Simulation summary

Q: What does PBEsol give for Zr$_2$TiPdSi$_4$ (space group No. 6)?
A: The formation energy is -0.73 eV atom⁻¹.

Q: What does SG4 give for V$_{Ca}^{×}$ in CaAuZn$_3$ (space group No. 15) (30-site supercell)?
A: The density of states N(E) averaged over approximately E$_F$ ± 0.4 eV is 0.413 states/eV per atom.

Q: What does SOGGA give for a two-dimensional (2D) nanosheet of GeSeTe (-0.5% in-plane biaxial strain)?
A: The density of states N(E) averaged over approximately E$_F$ ± 0.2 eV is 0.621 states/eV per atom, the E$_{strain}$ is 0.760 meV atom⁻¹ and the average in-plane stress (tensile positive) is -0.394 N/m.

Q: What does r2SCAN give for KRaBiTeO6 (space group P4/nmm)?
A: The cell volume per atom is 15.5 Å^3/atom.